Computed values

| crystal | symmetry | case | method | remark | result | experimental value |
|---|---|---|---|---|---|---|
| Sc3FeO | Pm-3m | - | r2SCAN meta-GGA | without LO-TO splitting | highest phonon wavenumber at q = 0 (without LO–TO splitting) 453 cm-1 | - |
| Nb2Mn3Al | P63/mmc | - | r2SCAN meta-GGA | - | net magnetization 0.00 Bohr magnetons per atom | - |
| Cs2CdH4 | I4/mmm | - | PET-MAD-S 1.6+D3(BJ) (machine-learned potential) | - | heat of formation -0.18 eV per atom | - |
| amorphous Mg70Zn30 | - | - | r2SCAN meta-GGA | a learned potential made the glass; some cells are partly ordered; this method failed its lab check | thermal conductivity at 300 K 16.1 W/m·K; electronic contribution to the thermal conductivity at 300 K 15.5 W/m·K; phonon thermal conductivity at 300 K 0.54 W/m·K | - |
| TiGa3Si2 | Pmma | - | r2SCAN meta-GGA | - | heat of formation -0.23 eV per atom | - |
| LaYRu4 | R3m | - | r2SCAN meta-GGA | - | net magnetization 0.00 Bohr magnetons per atom | - |
| MnIn2OsO8 | Cmmm | 189Os Mössbauer spectrum | r2SCAN meta-GGA | - | isomer shift δ at the Os site referred to the iridium-189 source -1.79 mm/s | - |
| cubic SRO | Pm-3m | (210) face, SrO termination above RuO2 | r2SCAN meta-GGA | - | vacuum work function 2.57 eV | SrRuO3 (perovskite, Pnma): work function = 5.2 eV |
| Pnma IrSi(101) on Fm-3m RbCl(100) | - | - | r²SCAN+rVV10 | - | d_min (film–substrate) 3.29 Å; dipole-induced potential shift at the interface 0.86 eV | - |
| Ge2Sb2Te5(0001)/Sr2Sn(100) stack | - | - | r²SCAN+rVV10 | - | work of separation (WoS) 0.72 J/m2; d_min (film–substrate) 3.20 Å | - |
| CuMnTe4O10 | P42/nbc | - | HSE06 hybrid DFT | - | magnitude of the largest Mn magnetic moment within atomic spheres 4.34 μB; magnitude of the largest Cu magnetic moment within atomic spheres 0.77 μB | - |
| rhombohedral sodium hexafluoroarsenate | - | - | r2SCAN meta-GGA | - | electron Fröhlich coupling constant 4.36; electron polaron binding energy Ep 228 meV; electron effective mass including polaronic renormalisation 2.8 m0; Fröhlich coupling constant α for holes 21.8; mean longitudinal optical phonon energy 49 meV | - |